Within r2SCAN, orthorhombic AlTi$_2$V$_2$S$_8$ (Imm2, no. 44) is found to have a bulk modulus B of 71 GPa.
tetragonal Mg$_3$TiPd$_{12}$ (P4/mmm, no. 123) was studied in r2SCAN, where its bulk modulus B equals 152 GPa.